- TiAgCuAl (space group P4mm): DFT-PBEsol unit cell volume 59.13 Å³, number of atoms in the cell 4, volume per atom 14.78 Å³
- BN (space group R-3m): optB86b-vdW unit cell volume (hexagonal axes, 12 atoms) 107.4 Å³, volume per atom 8.950 Å³
- cubic Mg$_{2}$LiGe (space group Fm$\bar{3}$m, No. 225): DFT-PBE unit cell volume (Z = 4) 306.2 Å³, volume per atom 19.13 Å³
- PdNi7Si8 (space group Cm): DFT (r2SCAN) unit cell volume (Z = 2) 393.1 Å³, volume per atom 12.29 Å³
- Dy6IrSe5 (space group C2/m): DFT (r2SCAN) unit cell volume (Z = 2) 588.0 Å³
- tetragonal B$_{2}$NAs (space group P$\bar{4}$m2, No. 115): PET-OMat-S (machine-learned potential) unit cell volume 38.96 Å³, number of formula units Z 1
- Zr4O5N2 (space group P1): DFT (r2SCAN) unit cell volume (44 atoms) 526.2 Å³
- rhombohedral SnZrNbSe$_{6}$ (space group R3, No. 146): r²SCAN+rVV10 unit cell volume (hexagonal axes, Z = 3) 684.7 Å³
- Mn3AuN (space group P-4m2): DFT-PBEsol unit cell volume 58.34 Å³, number of atoms in the cell 5
- triclinic Fe$_{5}$Na$_{2}$F$_{12}$ (space group P$\bar{1}$, No. 2): r²SCAN+U unit cell volume 263.3 Å³, number of formula units Z 1
- monoclinic GdI$_{2}$Br (space group C2/m, No. 12): r²SCAN+rVV10 unit cell volume 662.1 Å³, number of formula units Z 4
- orthorhombic NiNa$_{2}$Se$_{2}$ (space group Cmc2$_{1}$, No. 36): DFT (LDA) unit cell volume (Z = 4) 394.0 Å³